## Li3NiCu5Ge3 in P3m1
derived from the RPA on formation and cohesion (on PBEsol's orbitals) results
RPA formation energy per Li atom: -0.85 eV